| compound | space group | theory | remark | result | expt. |
|---|---|---|---|---|---|
| Fe13Si3 | No. 221 | r2SCAN | - | ρ 7.42 g/cm^3; formation energy with respect to competing phases 17 meV/atom; cohesive energy per atom 4.82 eV atom⁻¹; DOS at EF 0.71 per eV per atom | - |
| amorphous Fe68Co19B13 | - | r2SCAN | a learned potential made the glass; some cells are partly ordered | mass density 7.67 g/cm^3 | - |
| orthorhombic yttrium manganate | No. 62 | r2SCAN+U | - | ρ 5.60 g/cm^3; formation energy with respect to competing phases 7 meV/atom | YMnO3 (hexagonal, P63cm): density 5.14 g/cm³ (single crystal) |
| TaNbN2 | No. 25 | r2SCAN | - | ρ 11.58 g/cm^3; mean nearest-neighbour (NN) spacing 2.217 Å; a-axis lattice constant 2.902 Å; b-axis lattice constant 2.903 Å; unit cell dimension c 10.28 Å; mean distance between the nitrogen site and the 6 closest atoms 2.231 Å | - |
| non-crystalline Si0.86Mg0.14O1.86 | - | r2SCAN+rVV10 | a learned potential made the glass | mass density 2.323 g/cm^3; E 68.215 GPa; average cation CN 4.062; bond length averaged over all bonds 1.681 Å; formation energy -2.947 eV atom⁻¹ | - |
| YGaS3 | No. 36 | r2SCAN+rVV10 | - | ρ 3.51 g/cm^3; cohesive energy per atom 4.90 eV atom⁻¹ | - |
| Cu2ZnSiSeS3 | Cm | r2SCAN+rVV10 | - | ρ 4.46 g/cm^3; formation energy with respect to competing phases 9 meV/atom; cohesive energy per atom 3.96 eV atom⁻¹ | - |
| non-crystalline Zn0.63Hf0.28Ga0.09O1.33 | - | r2SCAN+rVV10 | a learned potential made the glass | mass density 6.883 g/cm^3; E 105.116 GPa; average cation CN 4.744; bond length averaged over all bonds 2.013 Å; formation energy -2.353 eV atom⁻¹ | - |
| Ni3SnS4 | No. 5 | r2SCAN | - | ρ 4.82 g/cm^3 | - |
| ScZr3N | No. 221 | r2SCAN | - | ρ 5.80 g/cm^3; formation energy with respect to competing phases 105 meV/atom; cohesive energy per atom 5.95 eV atom⁻¹; DOS at EF 0.89 per eV per atom | - |
| Ba4GeO | C2/c | r2SCAN | - | ρ 3.99 g/cm^3 | - |
| CsCe(BO3)(CO3) | No. 9 | r2SCAN+rVV10 | - | ρ 4.53 g/cm^3; formation energy with respect to competing phases 35 meV/atom; cohesive energy per atom 6.18 eV atom⁻¹ | - |
| KAlSi | No. 129 | r2SCAN | - | ρ 2.09 g/cm^3; formation energy with respect to competing phases -60 meV/atom; cohesive energy per atom 3.19 eV atom⁻¹; DOS at EF 0.15 per eV per atom | - |
| InTiN2 | No. 164 | r2SCAN | - | ρ 5.59 g/cm^3; formation energy with respect to competing phases 312 meV/atom; cohesive energy per atom 4.89 eV atom⁻¹ | - |
| amorphous Sb25As5Te45S25 | - | r2SCAN+rVV10 | a learned potential made the glass | mass density 5.17 g/cm^3 | - |
| ZnInON | No. 156 | r2SCAN | - | ρ 6.28 g/cm^3; formation energy with respect to competing phases 60 meV/atom; cohesive energy per atom 3.68 eV atom⁻¹ | - |